{"formula": "B3PAsSb", "sg": "No. 156", "xc": "LAK", "electron effective mass m* [m_e]": 0.32}